DFT results

Calculations on PtSbSe [P213] with r²SCAN yield a net magnetisation of 0.00 μB per formula unit.